Computed values

formula  symmetry  theory  result
MnPt5As  P4/mmm  r2SCAN  sizes of spin moments (with spin-orbit coupling, Mn) 4.18 μB; sizes of spin moments (with spin-orbit coupling, Pt) 0.10 μB; net spin moment (with spin-orbit coupling) 4.65 μB per formula unit
GdAt2Cl  C2/m  r2SCAN+rVV10  sizes of spin moments (with spin-orbit coupling, Gd) 6.93 μB
YbFe2Ge2  I4/mmm  r2SCAN  sizes of spin moments (with spin-orbit coupling, Fe) 2.75 μB; net spin moment (with spin-orbit coupling) 5.18 μB per formula unit
KEuHgBi  F-43m  r2SCAN+rVV10  sizes of spin moments (with spin-orbit coupling, Eu) 6.91 μB; net spin moment (with spin-orbit coupling) 6.99 μB per formula unit
YTa2Fe9  R-3m  r2SCAN  sizes of spin moments (with spin-orbit coupling, Y) 0.28 μB; sizes of spin moments (with spin-orbit coupling, Ta) 0.67 μB; net spin moment (with spin-orbit coupling) 18.45 μB per formula unit
PuSn4Te5  I4/mmm  r2SCAN+rVV10  sizes of spin moments (with spin-orbit coupling, Pu) 5.18 μB; net spin moment (with spin-orbit coupling) 5.57 μB per formula unit
MnFe2Ir  I4/mmm  r2SCAN  sizes of spin moments (with spin-orbit coupling, Mn) 3.55 μB; sizes of spin moments (with spin-orbit coupling, Fe) 2.94 μB; sizes of spin moments (with spin-orbit coupling, Ir) 0.33 μB; net spin moment (with spin-orbit coupling) 2.40 μB per formula unit
LiAgPuCl6  P-31c  r2SCAN+rVV10  sizes of spin moments (with spin-orbit coupling, Pu) 3.71 μB; net spin moment (with spin-orbit coupling) 3.86 μB per formula unit
Tl2UTe3  C2/m  r2SCAN+rVV10  sizes of spin moments (with spin-orbit coupling, U) 2.09 μB
Ta6MnFe5  Immm  r2SCAN  sizes of spin moments (with spin-orbit coupling, Ta) 0.25 μB; sizes of spin moments (with spin-orbit coupling, Fe) 1.57 μB; net spin moment (with spin-orbit coupling) 5.02 μB per formula unit
TaFeCoSn  F-43m  r2SCAN  sizes of spin moments (with spin-orbit coupling, Ta) 0.18 μB; sizes of spin moments (with spin-orbit coupling, Fe) 1.32 μB; sizes of spin moments (with spin-orbit coupling, Co) 1.16 μB; net spin moment (with spin-orbit coupling) 2.01 μB per formula unit
Cs2NbIBr5  I4mm  r2SCAN+rVV10  sizes of spin moments (with spin-orbit coupling, Nb) 0.69 μB; net spin moment (with spin-orbit coupling) 1.00 μB per formula unit